Computed values

Q: What does SevenNet-l3i5 (machine-learned potential) give for BrCs2F (space group No. 225)?
A: The frequency of the lowest Γ-point optical mode (negative values denote imaginary frequencies) is -29.57 cm-1.

Q: What does GGA-PBEsol give for AlRhRuTa (space group No. 99)?
A: The frequency of the lowest Γ-point optical mode (negative values denote imaginary frequencies) is 128.1 cm-1.

Q: What does MACE-MPA-0 (machine-learned potential) give for AlCu2Ni (space group No. 216)?
A: The frequency of the lowest Γ-point optical mode (negative values denote imaginary frequencies) is 154.9 cm-1.

Q: What does GGA-PBEsol give for Ru3Rh (space group P-6m2)?
A: The frequency of the lowest Γ-point optical mode (negative values denote imaginary frequencies) is 129.7 cm-1, the phonon contribution to the basal-plane electrical resistivity at 300 K is 7.620 μΩ·cm, the phonon-induced electrical resistivity in the c direction at 300 K is 10.50 μΩ·cm, the e-ph coupling constant is 0.412 and the electron mean free path at 300 K is 7.347 nm.

Task: estimate the GGA-PBEsol result for AgAlRuTi (space group No. 119).
Answer: frequency of the lowest Γ-point optical mode (negative values denote imaginary frequencies) 117.1 cm-1

Task: estimate the GGA-PBEsol result for AlGa2P3 (space group No. 44).
Answer: frequency of the lowest Γ-point optical mode (negative values denote imaginary frequencies) 98.61 cm-1, average lattice thermal conductivity at 300 K 47.23 W/mK and directionally averaged lattice thermal conductivity at 300 K without isotope scattering 48.27 W/mK

Q: What does r²SCAN give for rhombohedral germanium telluride (-3% biaxial strain in the (0001) plane, other dimensions held)?
A: The frequency of the lowest Γ-point optical mode (negative values denote imaginary frequencies) is 118.4 cm-1.

Q: What does MACE-MPA-0 (machine-learned potential) give for Ba2CsI2P (space group No. 187) (+3.38% shear strain between [0001] and [11-20])?
A: The frequency of the lowest Γ-point optical mode (negative values denote imaginary frequencies) is 26.12 cm-1.

Task: estimate the MACE-MPA-0 (machine-learned potential) result for TiAgCuAl (space group P4mm).
Answer: frequency of the lowest Γ-point optical mode (negative values denote imaginary frequencies) 108.4 cm-1

Q: What does PBE+D3(BJ) give for trigonal tellurium (+1.5% uniaxial strain along [11-20], other dimensions held)?
A: The frequency of the lowest Γ-point optical mode (negative values denote imaginary frequencies) is 77.77 cm-1.

Q: What does GGA-PBEsol give for ordered Sc0.5Al0.5N (space group No. 156)?
A: The frequency of the lowest Γ-point optical mode (negative values denote imaginary frequencies) is 114.0 cm-1, the average lattice thermal conductivity at 300 K is 59.17 W/mK, the 300 K lattice thermal conductivity (LTC) transverse to the c axis is 71.00 W/mK, the κL,c(300 K) is 35.51 W/mK and the directionally averaged lattice thermal conductivity at 300 K without isotope scattering is 59.20 W/mK.

Task: estimate the SevenNet-l3i5 (machine-learned potential) result for CCdS3 (space group No. 167).
Answer: frequency of the lowest Γ-point optical mode (negative values denote imaginary frequencies) -25.94 cm-1

Q: What does EAM (force field) give for hcp silver?
A: The frequency of the lowest Γ-point optical mode (negative values denote imaginary frequencies) is 64.07 cm-1.

Task: estimate the MACE-MPA-0 (machine-learned potential) result for In2Ni3Sn (space group No. 187).
Answer: frequency of the lowest Γ-point optical mode (negative values denote imaginary frequencies) 69.00 cm-1

Q: What does r²SCAN give for BInSc3 (space group No. 221) (on the lattice of Sc3InN)?
A: The frequency of the lowest Γ-point optical mode (negative values denote imaginary frequencies) is 143.2 cm-1, the e-ph coupling constant is 0.649 and the electron mean free path at 300 K is 2.394 nm.

Q: What does EAM (force field) give for Al2CuTi (space group No. 123) (remark: doubtful: it relaxed to a cell whose proportions differ from the given one's by over 8%)?
A: The frequency of the lowest Γ-point optical mode (negative values denote imaginary frequencies) is 138.4 cm-1.

Q: What does GGA-PBEsol give for Co2GaNb (space group No. 123)?
A: The frequency of the lowest Γ-point optical mode (negative values denote imaginary frequencies) is 148.7 cm-1, the phonon contribution to the basal-plane electrical resistivity at 300 K is 18.19 μΩ·cm, the phonon-induced electrical resistivity in the c direction at 300 K is 14.30 μΩ·cm, the e-ph coupling constant is 0.562 and the electron mean free path at 300 K is 7.101 nm.

Q: What does GGA-PBEsol give for cubic magnesium stannide (at 1 GPa)?
A: The frequency of the lowest Γ-point optical mode (negative values denote imaginary frequencies) is 198.1 cm-1.

Q: What does GGA-PBEsol give for platinum(II) sulfide (space group No. 131) (at 16 GPa)?
A: The frequency of the lowest Γ-point optical mode (negative values denote imaginary frequencies) is 106.5 cm-1.

Task: estimate the PET-OMAD-S (machine-learned potential) result for LuSnZn (space group No. 216) (on the lattice of LuAuSn).
Answer: frequency of the lowest Γ-point optical mode (negative values denote imaginary frequencies) 114.7 cm-1

Q: What does r²SCAN give for ditantalum boride (space group No. 164)?
A: The frequency of the lowest Γ-point optical mode (negative values denote imaginary frequencies) is 122.9 cm-1.

Task: estimate the GGA-PBEsol result for Hf2TiGeO8 (space group P2/m).
Answer: frequency of the lowest Γ-point optical mode (negative values denote imaginary frequencies) -144.8 cm-1, direction-averaged optical dielectric constant 5.426 and long-wavelength index of refraction (isotropic average) 2.329

Task: estimate the GGA-PBEsol result for C2HfNb (space group No. 123).
Answer: frequency of the lowest Γ-point optical mode (negative values denote imaginary frequencies) 192.9 cm-1, phonon contribution to the basal-plane electrical resistivity at 300 K 21.49 μΩ·cm, phonon-induced electrical resistivity in the c direction at 300 K 14.55 μΩ·cm, e-ph coupling constant 0.609 and electron mean free path at 300 K 5.971 nm

Task: estimate the PET-OMAD-S (machine-learned potential) result for BiCsMg (space group No. 129).
Answer: frequency of the lowest Γ-point optical mode (negative values denote imaginary frequencies) 45.87 cm-1